Computed values

formula, space group, case, method, remark, result
triclinic Bi₂S₆O₂₁, P1̄, "Pb_Bi center, lattice site 2i, frac. coords [0.08, 0.09, 0.26]", DD-RSH-CAM, further charges may be stable, zero phonon line (electron capture at charge 0) 6.19 eV; relaxation energy (electron capture at charge 0) 1.94 eV; mean phonon energy (electron capture at charge 0) 104 meV; classical barrier to nonradiative capture (electron capture at charge 0) 2.33 eV; emission peak if radiative (electron capture at charge 0) 4.25 eV; emission width at 300 K (electron capture at charge 0) 1.08 eV
hexagonal Mg₂Ni₃Ge, P6₃/mmc, -, DFT-r2SCAN, -, reflectance (450 nm) 48 %; reflectance (550 nm) 53 %; reflectance (633 nm) 61 %; reflectance (650 nm) 62 %